Calculated properties

At the DFT (PBEsol) level, the Y-Cd-Ag compound Y3Cd2Ag (P4/mmm) shows a density of states within about 0.2 eV of the Fermi energy of 1.002 states/eV per atom, a VRH shear modulus G of 28.69 GPa, an E_VRH of 75.35 GPa, a c11 of 91.07 GPa, a c12 of 53.96 GPa and a c13 of 56.86 GPa. At the r2SCAN meta-GGA level, the Fe-Ni-Rh compound Fe2NiRh (Pmmm) shows a formation energy of -0.1 eV/atom. According to r2SCAN+rVV10 with HSE06 band edges, Ga_Ge in Ge8Se7S (P-1) (Wyck. 2i, x/a = 0.35, y/b = 0.46, z/c = 0.12) has a zero-phonon transition energy for electron capture by the q = 0 defect of 0.99 eV, a reorganisation energy λ for electron capture by a centre of charge 0 of 0.25 eV, an average phonon energy for electron capture in charge state 0 of 21 meV, a lower bound on the Huang–Rhys factor S for electron capture in charge state 0 of 11.8, a classical NMP barrier (e⁻ capture, initial charge state 0) of 0.55 eV and a luminescence band maximum for radiative capture of an electron by the defect with charge 0 of 0.74 eV. According to r2SCAN meta-GGA, calcium gold germanide (Ca2Au6Ge3) (P-62m) has a real part of the relative permittivity at 633 nm of -6.2 and an imaginary part of the relative permittivity at 633 nm of 20. At the HSE06+D3 level, C6FI2N3O6 (C2) (-1% [001] uniaxial strain) shows a calculated Eg^dir of 3.205 eV, a strain energy of 0.209 meV per atom and a uniaxial normal stress (compression negative) of -0.076 GPa. At the r2SCAN meta-GGA level, V4GaSiC2 (P-6m2) shows a Fermi-level DOS projected onto V 3d orbitals (per eV per V atom) of 0.73, a Fermi-level DOS projected onto Ga 4s orbitals (per eV per Ga atom) of 0.001, a Fermi-level DOS projected onto Ga 4p orbitals (per eV per Ga atom) of 0.061, a Fermi-level DOS projected onto Si 3p orbitals (per eV per Si atom) of 0.19 and a Fermi-level DOS projected onto C 2p orbitals (per eV per C atom) of 0.037. At the r2SCAN meta-GGA level, the Sr-Ca-Ga compound Sr2CaGa2 (R-3m) (remark: metallic, and in good metals electrons carry most of the heat) shows a Pugh's ratio B/G of 2.20, a compressional wave velocity of 3.50 km/s, a shear wave velocity of 1.86 km/s, an average acoustic velocity of 2.08 km/s, a Debye temperature of 198 K and a minimum phonon thermal conductivity of 0.41 W m⁻¹ K⁻¹. At the r2SCAN meta-GGA level, the Hf-Ti-Zn compound HfTi2Zn3 (P4/mmm) shows a magnetization M of 0.0 μB per atom.